We ran rev-vdW-DF2 on orthorhombic NaInClBr (space group No. 38) and found that its cell volume V (Z = 2) is 233.5 Å³. We ran SevenNet-l3i5 (machine-learned potential) on hexagonal NbVNi$_{6}$ (space group No. 187) and found that its cell volume V is 93.52 Å³ and its number of formula units Z is 1. When MnGaO3 (space group P21) is calculated with HSE, the cell volume V (40 atoms) is 419.6 Å³ and the volume per atom is 10.49 Å³. We ran LAK on rhombohedral ScInS$_{2}$ (space group No. 160) and found that its cell volume V (hexagonal axes) is 298.4 Å³, its number of formula units Z is 3 and its volume per atom is 24.87 Å³.